Crystal, Space group, Functional, Remark, Pugh's ratio B/G, Compressional wave velocity [km/s], Transverse elastic wave velocity v_t [km/s], v_m [km/s], Debye temperature T_D [K], Amorphous limit of the lattice thermal conductivity [W m-1 K-1]
Pb₄Pt, P4/nbm, DFT (r2SCAN), "metallic, and in good metals electrons carry most of the heat", 3.69, 2.42, 1.08, 1.22, 120, 0.28
K₂MgC₂O₆, R3̄m, DFT (r2SCAN), -, 2.32, 6.00, 3.14, 3.52, 457, 1.3
Rh₂FeMg, Fm3̄m, DFT (r2SCAN), "metallic, and in good metals electrons carry most of the heat", 2.10, 5.73, 3.09, 3.45, 427, 1.1
Au₆AgMg, P6̄m2, DFT (r2SCAN), "metallic, and in good metals electrons carry most of the heat", 5.31, 3.25, 1.26, 1.43, 164, 0.48
BiSc₄PSe₂, P2/m, DFT (r2SCAN), "metallic, and in good metals electrons carry most of the heat", 1.58, 5.21, 3.05, 3.38, 361, 0.81
Sn₃GaBa₃, C2/m, DFT (r2SCAN), "metallic, and in good metals electrons carry most of the heat", 1.68, 3.13, 1.80, 2.00, 181, 0.35
CuBa₂O₂Se, P4/mmm, DFT (r2SCAN), -, 1.73, 4.45, 2.54, 2.82, 309, 0.72
SnSr₅Si₂, I4/mcm, DFT (r2SCAN), "metallic, and in good metals electrons carry most of the heat", 1.34, 4.22, 2.58, 2.85, 262, 0.50